r²SCAN gives Hf2Te [C2/m] a r2SCAN plasma frequency of 2.11 eV, a line resistivity at 8 nm linewidth and 300 K (square cross-section, r2SCAN) of 84.4 uOhm cm, an electrical resistivity due to phonon scattering at 77 K, calculated with Ziman's formula and the r2SCAN functional of 23.74 uOhm cm, a Drude mean free time of electrons at 300 K from the r2SCAN functional of 9.5 fs, a phonon-limited temperature coefficient of resistivity α (r2SCAN, 300 K) of 0.345 % per K and a ratio of the largest to the smallest principal resistivity calculated with r2SCAN of 3.24.